Task: estimate the r2SCAN result for triclinic MgCaLi₂Br₄Cl₂ in P1, triclinic (ε_[010] = +1%, uniaxial).
Answer: calculated electronic band gap 5.40 eV

Task: estimate the r2SCAN with HSE06 band edges result for Si at the Ga position in orthorhombic barium gallium oxide BaGa₄O₇ in Pmn2₁, orthorhombic (4b site (0.12, 0.68, 0.5), under growth conditions most favorable to the defect).
Answer: defect formation enthalpy with the Fermi energy at midgap -1.30 eV

Task: estimate the r2SCAN+rVV10 result for a random alloy of MoSSe in R3m.
Answer: ΔE_mix 2.0 meV per atom, regular-solution interaction parameter 0.012 eV per shared site, volumetric mass density 5.90 g/cc and unit-cell volume increase over the Vegard value 0.7 %

Q: What does PBEsol give for Rb4SeTe in R-3m?
A: The static dielectric constant is 6.2.

Q: What does r2SCAN give for rhombohedral bismuth cadmium rhodium oxide Bi₂CdRhO₆ in R3, rhombohedral?
A: The worst-axis ρ_0λ is 280 ×10⁻¹⁶ Ω m² and the degree of spin polarization of the current is -91 %.

Q: What does r2SCAN give for cubic Hf-Fe-Ga compound HfFe₄Ga in F4̄3m, cubic?
A: The lightness in the CIE L*a*b* color space is 79, the a* is 1, the CIELAB b* is 4 and the C*_ab is 4.

Task: estimate the r2SCAN result for tetragonal Zr-Ti-Ga compound ZrTi₂Ga in P4/mmm, tetragonal.
Answer: optical dielectric constant (real part, 633 nm) 1.6 and dielectric loss factor ε″ at 633 nm wavelength 24

Q: What does r2SCAN give for Mg5NiPd6 in Immm?
A: The formation energy is -0.59 eV per atom.